Simulation summary

TeO (P2₁, no. 4) by r2SCAN+rVV10 -> formation energy -0.80 eV/atom
Ga₃N₂Sb (Cm, no. 8) by r2SCAN+SOC (remark: doubtful: it includes the strain energy of another functional's geometry) -> formation energy -0.15 eV/atom